CdTl$_2$MgF$_6$ (No. 123) / r2SCAN meta-GGA / volume of the unit cell 154.6 Å³ / number of atoms in the cell 10
AlGa$_2$N$_3$ (No. 119) / mBEEF / volume of the unit cell (Z = 2) 131.6 Å³ / volume per atom 10.97 Å³
GaI$_3$O$_9$ (No. 173) / r²SCAN+D3(BJ)-ATM / volume of the unit cell (26 atoms) 376.9 Å³
ordered Zr$_{0.25}$Hf$_{0.75}$N (No. 65) / DFT (PBEsol) / volume of the unit cell 183.1 Å³ / number of atoms in the cell 16 / volume per atom 11.44 Å³
InGa7P5As3 (Cm) / GFN1-xTB (tight binding) / volume of the unit cell (32 atoms) 741.5 Å³
Al$_2$InCl$_5$F$_2$ (No. 12) / r²SCAN+rVV10 / volume of the unit cell 794.0 Å³ / number of atoms in the cell 40
Mo$_2$Ir$_2$Si$_3$Ge (No. 99) / PET-OMat-S (machine-learned potential) / volume of the unit cell (8 atoms) 112.6 Å³
Mo (No. 229) / r2SCAN meta-GGA / volume of the unit cell (2 atoms) 31.29 Å³
ZnAc$_2$Ge (No. 225) / DFT (PBEsol) / volume of the unit cell (16 atoms) 450.6 Å³ / volume per atom 28.17 Å³
CaCuO2 (P4/mmm) / PW91+U / volume of the unit cell 47.71 Å³ / number of atoms in the cell 4
Zn$_3$HgS$_2$Se$_2$ (No. 25) / PET-MAD-S 1.6+D3(BJ) (machine-learned potential) / volume of the unit cell 178.4 Å³ / number of formula units Z 1
ZrNbCGe (P-3m1) / r2SCAN meta-GGA / volume of the unit cell 123.4 Å³ / number of atoms in the cell 8
γ′-AlNi$_3$ / DFT (PBEsol) / volume of the unit cell (4 atoms) 43.75 Å³
Pt$_6$ZnMg (No. 225) / HSE06 hybrid DFT / volume of the unit cell 476.1 Å³ / number of formula units Z 4
TaV3 (Fm-3m) / DFT (PBEsol) / volume of the unit cell 227.2 Å³ / number of formula units Z 4
SnZnAg$_2$O$_4$ (No. 13) / HSE06 hybrid DFT / volume of the unit cell 217.0 Å³ / number of formula units Z 2 / volume per atom 13.56 Å³